r²SCAN+rVV10 gives PtSn2(110) (Fm-3m) deposited on SnO2(100) (P42/mnm) (remark: this method failed a lab check: work of separation) an ideal work of separation (W_sep) of 1.24 J m⁻².